DFT results

Calculations on monoclinic Sc2Fe2CoAl (C2/m) with DFT (PBEsol) yield an energy of formation of -0.38 eV/atom.

With PET-OMat-S (machine-learned potential), we obtain for LaVN2 (P4/mmm) an energy of formation of -1.20 eV/atom.

Calculations on triclinic V4O7F5 (P1) with r2SCAN+U yield an energy of formation of -2.54 eV/atom.

With RPA@r2SCAN, we obtain for tetragonal MgHF (I41md) an energy of formation of -2.04 eV/atom.

Calculations on monoclinic SrCaLi2HfSe5 (Cm) with r2SCAN+D3(BJ) yield an energy of formation of -1.83 eV/atom.

Calculations on tetragonal FeAlO4 (I41md) with r2SCAN+U yield an energy of formation of -1.93 eV/atom.

With r2SCAN meta-GGA, we obtain for monoclinic Rh2AuZn8 (C2/m) an energy of formation of -0.28 eV/atom.

Calculations on tetragonal Zr2Ti2GeSi (P4mm) with vdW-DF-cx yield an energy of formation of -0.81 eV/atom.

Calculations on triclinic Cu2NiMn3(PO4)6 (P1) with r2SCAN+U yield an energy of formation of -2.02 eV/atom.

Calculations on Zn5SeS4 (I-4m2) with r2SCAN meta-GGA yield an energy of formation of -0.95 eV/atom.

With rVV10, we obtain for La3Hf2ScGa6 (Cmmm) (remark: doubtful: it includes the strain energy of another functional's geometry) an energy of formation of -0.44 eV/atom.

With r2SCAN meta-GGA, we obtain for orthorhombic HoTaO3 (Ima2) an energy of formation of -3.33 eV/atom.

Calculations on chalcopyrite CdSnP2 (I-42d) with HSE06 hybrid DFT yield an energy of formation of -0.17 eV/atom. Experimentally, CdSnP2 (I-42d) has a formation enthalpy of -89.8 kJ/mol.

With MACE-MPA-0 (machine-learned potential), we obtain for Hf2NiCu3Ga2 (P3m1) an energy of formation of -0.39 eV/atom.

Calculations on cubic LaP2 (lanthanum diphosphide) (Fm-3m) with r2SCAN-L yield an energy of formation of -0.40 eV/atom.

Calculations on MnH2F6 (C2/c) with r2SCAN+U+rVV10 yield an energy of formation of -2.06 eV/atom.

With r2SCAN+rVV10, we obtain for rhombohedral K4Y3ScTe8 (R-3m) an energy of formation of -1.61 eV/atom.

Calculations on Cu4Bi2O (Amm2) with r2SCAN+rVV10 yield an energy of formation of -0.11 eV/atom.

Calculations on orthorhombic Cu4CrFeSi2Se8 (Amm2) with r2SCAN meta-GGA yield an energy of formation of -0.39 eV/atom.

Calculations on orthorhombic TaFeAl (Imma) with r2SCAN meta-GGA yield an energy of formation of -0.31 eV/atom.

With r2SCAN+rVV10, we obtain for Zn6SnSSe6 (R3m) an energy of formation of -0.56 eV/atom.

With r2SCAN+rVV10, we obtain for orthorhombic Sr4Pd3Zn (Pmm2) an energy of formation of -0.51 eV/atom.

With r2SCAN meta-GGA, we obtain for trigonal AgAuCu3In (P-3m1) (P-3m1 ordered phase, 0% dissimilar pairs) an energy of formation of 0.02 eV/atom.

With r2SCAN meta-GGA, we obtain for MnGe3Te4 (R-3m) an energy of formation of -0.13 eV/atom.